First-principles data

Crystal; Symmetry; Method; Result
CsBaICl2; No. 62; DFT-PBE; "conventional cell volume 845.6 Å³; number of atoms in the cell 20"
Sr2ScNbO6; No. 225; DFT (LDA); "conventional cell volume 506.4 Å³; number of atoms in the cell 40"
MgHgSeTe; R3m; PBE+D3(BJ); "conventional cell volume (hexagonal axes) 748.2 Å³; number of formula units Z 6"
Pm2SCl2; No. 166; rev-vdW-DF2; "conventional cell volume (hexagonal axes) 384.1 Å³; number of formula units Z 3"
HoFe3Zn2; No. 191; PET-OMat-S (machine-learned potential); "conventional cell volume 90.92 Å³; number of formula units Z 1; volume per atom 15.15 Å³"
ordered PbHf0.5Ti0.5O3; No. 99; MACE-MPA-0 (machine-learned potential); conventional cell volume (10 atoms) 139.7 Å³
Au2Sn3; No. 194; SG4; "conventional cell volume 236.8 Å³; number of atoms in the cell 10; volume per atom 23.68 Å³"
Hf3TaC4; No. 221; DFT-r2SCAN; "conventional cell volume 96.35 Å³; number of formula units Z 1"
Cs5P5Se12; No. 81; DFT-PBEsol; "conventional cell volume 1437 Å³; number of formula units Z 2; volume per atom 32.67 Å³"
PbZrO2Br2; No. 99; PBE+D3(BJ); "conventional cell volume 122.8 Å³; number of formula units Z 1"
ScNiP; No. 216; PBEsol+U; "conventional cell volume 172.7 Å³; number of formula units Z 4"
Ca3DySb3; Cc; r2SCAN+rVV10; "conventional cell volume 819.8 Å³; number of atoms in the cell 28; volume per atom 29.28 Å³"
CrPtTe4; No. 164; PET-OMat-S (machine-learned potential); conventional cell volume (Z = 1) 157.4 Å³
Pd4Mg3Al; No. 229; PET-OMAD-S (machine-learned potential); "conventional cell volume 240.8 Å³; number of atoms in the cell 16"
HgGa2Se2; C2/m; DFT-r2SCAN; "conventional cell volume 276.7 Å³; number of atoms in the cell 10; volume per atom 27.67 Å³"
NiAuAl4; No. 156; MS-B86bl; "conventional cell volume 90.80 Å³; number of formula units Z 1"
LaRhAsO; No. 129; DFT-r2SCAN; "conventional cell volume 145.9 Å³; number of formula units Z 2"
Rh4NiPtAl6; I4/mmm; SevenNet-0 (machine-learned potential); "conventional cell volume 325.6 Å³; number of atoms in the cell 24"
TaTiNb5V5; No. 10; DFT-PBEsol; conventional cell volume (12 atoms) 187.5 Å³
MgTaRuAu; F-43m; DFT-r2SCAN; "conventional cell volume 261.2 Å³; number of atoms in the cell 16"
Hf2ZrO; No. 9; DFT-r2SCAN; conventional cell volume (Z = 4) 278.9 Å³
MoB2 (molybdenum diboride); No. 194; DFT-PBEsol; "conventional cell volume 108.1 Å³; number of atoms in the cell 12"
Y4SeS2; No. 166; DFT-r2SCAN; "conventional cell volume (hexagonal axes) 508.3 Å³; number of atoms in the cell 21; volume per atom 24.21 Å³"
rock salt germanium monoselenide; -; DFT (LDA); conventional cell volume (Z = 4) 174.8 Å³